{"formula": "AsGaInSb", "sg": "#99", "xc": "r2SCAN", "conventional cell volume [Å³]": 104.0, "number of formula units Z": 1}
{"formula": "Ge10MoNaSe4Te8", "sg": "#156", "xc": "r2SCAN+rVV10", "volume of the unit cell [Å³]": 611.3, "number of formula units Z": 1}
{"formula": "AlSeF7", "sg": "Cc", "xc": "r2SCAN", "volume of the conventional unit cell (Z = 4) [Å³]": 516.2}
{"formula": "Ta4Al3C6", "sg": "P63/mmc", "xc": "MACE-MPA-0 (machine-learned potential)", "cell volume V [Å³]": 292.2, "number of formula units Z": 2}
{"formula": "Co2Pt3", "sg": "#69", "xc": "PBEsol", "remark": "doubtful: it relaxed to a cell whose proportions differ from the given one's by over 8%", "unit cell volume [Å³]": 267.7, "number of formula units Z": 4}
{"formula": "S8SnSr6", "sg": "#225", "xc": "PET-MAD-S 1.6 (machine-learned potential)", "volume of the conventional unit cell [Å³]": 1710, "number of formula units Z": 4}
{"formula": "Ba4Au5Ge3", "sg": "Cm", "xc": "r2SCAN", "conventional cell volume (Z = 2) [Å³]": 658.6}
{"formula": "Ca3F2S2", "sg": "#166", "xc": "PBEsol", "conventional cell volume (hexagonal axes, Z = 3) [Å³]": 387.7}
{"formula": "SrCaPb", "sg": "P-62m", "xc": "r2SCAN", "unit cell volume (9 atoms) [Å³]": 323.0}
{"formula": "AgCaY6", "sg": "#187", "xc": "r2SCAN", "unit cell volume [Å³]": 249.9, "number of formula units Z": 1, "volume per atom [Å³]": 31.24}
{"formula": "OPb2S", "sg": "#12", "xc": "r2SCAN+rVV10", "cell volume V (Z = 4) [Å³]": 384.6}
{"formula": "Cs2In2O16Te6", "sg": "#2", "xc": "r2SCANh", "volume of the conventional unit cell [Å³]": 477.1, "number of formula units Z": 1, "volume per atom [Å³]": 18.35}
{"formula": "Nd4ZrN5", "sg": "I4", "xc": "r2SCAN", "cell volume (Z = 2) [Å³]": 321.6}
{"formula": "AlAsBN", "sg": "#156", "xc": "rev-vdW-DF2", "cell volume [Å³]": 56.11, "number of atoms in the cell": 4, "volume per atom [Å³]": 14.03}
{"formula": "lead(II) oxide (PbO)", "sg": "#2", "xc": "r2SCAN+rVV10", "unit cell volume [Å³]": 255.6, "number of formula units Z": 6}
{"formula": "Bi2Hg", "sg": "#139", "xc": "r2SCAN+rVV10", "cell volume V (6 atoms) [Å³]": 186.4}